Computed values

formula	symmetry	method	remark	total magnetic moment [μB/formula unit]
BO6Tb3	Cmc21, orthorhombic	DFT (PBE)	4f moments left out	0.00
O7Ta2W	C2/c, monoclinic	r2SCAN+rVV10	the magnetic order is undecided	2.0